Calculated properties

With HSE06 hybrid DFT, we obtain for a germanium substitutional on boron in triclinic Mg2B2O5 (on the 2i (0.16, 0.12, 0.83) site) a transition level above valence band (+1/-1) of 3.76 eV and a transition level below conduction band (+1/-1) of 3.42 eV. With r²SCAN shifted to the HSE06 gap, we obtain for monoclinic silver magnesium neptunium sulfide (Ag2MgNpS4) in P2/m, monoclinic a refractive index at 589 nm (at 41° from a) of 3.02, a refractive index at 589 nm (along b) of 3.14 and a refractive index at 589 nm (at 22° from c) of 3.37.